| Formula | Space group | Method | Result |
|---|---|---|---|
| NpSbTe | P4/nmm | r²SCAN+rVV10 | conventional cell volume 173.3 Å³; number of formula units Z 2 |
| AsSeBr | P3m1 | r²SCAN+rVV10 | volume of the conventional unit cell (3 atoms) 77.21 Å³ |